Within r2SCAN, MnNi5As [P4/mmm] is found to have a net magnetization of 0.71 μ_B/atom.
A (111) film of La6In2N (about 12 Å thick (on the ordered crystal's own axes), with Tl for the outermost In) was studied in vdW-DF, where its work function Φ equals 2.21 eV.
A Eu atom occupying a Hg lattice site (Eu_Hg) in Hg2ZnS3 [Cmc2_1] (under the most favorable growth conditions for the defect) was studied in r2SCAN with HSE06 band edges, where its formation energy with the Fermi level at midgap equals 0.78 eV.
Within r2SCAN+U, ZnMn2O3 [Imm2] is found to have a net magnetization of 0.00 μ_B/atom.
Within r2SCAN, BaIr2GaP [I4mm] is found to have a density of states at the Fermi energy of 0.20 per eV per atom.
MgMn5FeO12 [P1] was studied in r2SCAN+U+rVV10 shifted to the HSE06 gap, where its refractive index at 589 nm for light polarized nearly perpendicular to the ab plane equals 2.13, its real part of the refractive index at 589 nm with the electric field 42° off the b axis equals 2.59 and its 589 nm refractive index along an indicatrix axis inclined at 13° to a equals 2.60.
ZnC4O4·2H2O [C2/c] was studied in r2SCAN, where its stiffness coefficient c46 equals -4.7 GPa.
Within BLYP, a P atom occupying an O lattice site (P_O) (3-fold site) in orthorhombic silver aluminium oxide (1 in every 16 substituted) is found to have a theoretical ε(lowest unoccupied) − ε(highest occupied) of 0.155 eV.
Interstitial H in BaWTeO5F2 [P21/c] was studied in HSE06, where its charge-state transition level (0/+) referenced to the VBM equals 3.51 eV, its charge-state transition level (0/+) under the CBM equals 1.02 eV, its charge-state transition level (−/0) referenced to the VBM equals 4.17 eV and its charge-state transition level (−/0) under the CBM equals 0.36 eV.
rock-salt barium monotelluride was studied in HSEsol, where its heat of formation equals -2.05 eV/atom. In experiments on it, the formation enthalpy is -269.6 kJ/mol, or -1.397 eV/atom.
An interstitial H atom (H_i) in 2H-tungsten(IV) sulfide [P6_3/mmc] was studied in r2SCAN, where its charge-state transition level (0/+) referenced to the VBM equals 0.81 eV and its charge-state transition level (−/0) referenced to the VBM equals 0.89 eV.
ZrTi2O6 [Cm] was studied in r2SCAN+D3(BJ), where its min. optical phonon freq. at Γ (imag. as negative) equals 105.7 cm-1, its average high-frequency dielectric constant equals 5.393 and its mean long-wavelength refractive index equals 2.322.
Within r2SCAN, Zn2GaSn [I-42d] is found to have a free-carrier plasma frequency of 6.29 eV, an RMS Fermi velocity of 9.95 ×10⁵ m/s, an electrical resistivity times electron MFP of 13.6 ×10⁻¹⁶ Ω m², a ħω_p,min of 3.03 eV, a max. plasma freq. of 7.39 eV and a ρλ product along the best axis of 10.0 ×10⁻¹⁶ Ω m².
TaBr4F6 [P2_1/c] was studied in r2SCAN+rVV10, where its electric field gradient (EFG) V_zz at tantalum nuclei equals -12.8 ×10²¹ V/m², its Ta quadrupolar asymmetry parameter η_Q equals 0.50, its modulus of the tantalum nuclear quadrupole coupling e²Qq/h equals 979 MHz and its frequency of the uppermost Ta NQR line equals 204 MHz.
Within r2SCAN+rVV10, C32H16I2N8Sn [P-1] is found to have an effective hole mass 8° away from the [110] direction of 4.0 m₀ and an effective hole mass 11° away from the [10−1] direction of 7.8 m₀.
Within DD-r2SCANH, zirconium(IV) pyrophosphate (ZrP2O7) [Pnnm] is found to have a theoretical widest band gap in the vicinity of the Fermi level of 8.553 eV and a theoretical ε(lowest unoccupied) − ε(highest occupied) of 8.553 eV.